formula & space group & functional & result \\
\hline
InTlAsBr & #69 & GGA-PBE & unit cell volume (Z = 8) 991.9 Å³ \\
La2O3 & R-3c & r²SCAN & unit cell volume (hexagonal axes) 528.8 Å³; number of atoms in the cell 30 \\
NiIrW2 & #47 & GGA-PBEsol & unit cell volume 55.70 Å³; number of formula units Z 1; volume per atom 13.93 Å³ \\
orthorhombic perovskite ZrPbO3 & #55 & r²SCAN & unit cell volume (40 atoms) 574.8 Å³; volume per atom 14.37 Å³ \\
Nd3MnAlS7 & P63 & GGA-PBE & unit cell volume 533.0 Å³; number of formula units Z 2 \\
rock-salt ScN & Fm-3m & GGA-PBE & unit cell volume 91.59 Å³; number of atoms in the cell 8 \\
NaNbTeO6 & R3 & r²SCAN & unit cell volume (hexagonal axes, 27 atoms) 332.9 Å³ \\
TiLi2O3 & #71 & BLYP & unit cell volume (12 atoms) 108.5 Å³; volume per atom 9.042 Å³ \\
RuAs & Pnma & GGA-PBEsol & unit cell volume (8 atoms) 119.4 Å³; volume per atom 14.93 Å³ \\
Ga2InAlAg4S8 & #12 & PET-OMAD-S (machine-learned potential) & unit cell volume 663.6 Å³; number of atoms in the cell 32 \\
GeSiO4 & P321 & GGA-PBEsol & unit cell volume 201.1 Å³; number of formula units Z 2; volume per atom 16.76 Å³ \\
Hf2SiC & #194 & r²SCAN & unit cell volume 123.6 Å³; number of formula units Z 2 \\